First-principles data

## La2RhFeSi4 (space group Pm, no. 6)
r²SCAN results
conventional cell volume (Z = 1): 148.0 Å³

## RhSCl (space group P63mc, no. 186)
r²SCAN results
conventional cell volume: 122.9 Å³
number of atoms in the cell: 6

## Rb2Co2O5 (space group R-3m)
r2SCAN+U results
conventional cell volume (hexagonal axes): 462.8 Å³
number of atoms in the cell: 27

## SrMgS2O8 (space group P-3m1, no. 164)
r²SCAN results
conventional cell volume (12 atoms): 156.6 Å³

## Tl2YAcSe4 (space group P2/m, no. 10)
r2SCAN+rVV10 results
conventional cell volume (Z = 1): 249.8 Å³

## LaAs (space group F-43m)
PBE results
conventional cell volume: 315.9 Å³
number of formula units Z: 4

## TiSe3 (space group P21/m, no. 11)
rev-vdW-DF2 results
conventional cell volume (8 atoms): 170.7 Å³
volume per atom: 21.34 Å³

## MoCrC2 (space group Pmm2, no. 25)
PBEsol results
conventional cell volume (4 atoms): 36.64 Å³

## MgLaScZrO (space group Pmmm, no. 47)
SOGGA11 results
conventional cell volume (Z = 1): 102.3 Å³

## Cs3SrCd2F9 (space group P-3m1, no. 164)
r²SCAN results
conventional cell volume (15 atoms): 285.9 Å³
volume per atom: 19.06 Å³

## Mn2Pt5Co (space group P3m1, no. 156)
MACE-MPA-0 (machine-learned potential) results
conventional cell volume: 118.1 Å³
number of formula units Z: 1

## AcRh (space group Fm-3m)
r2SCAN+rVV10 results
conventional cell volume (Z = 4): 211.8 Å³
volume per atom: 26.47 Å³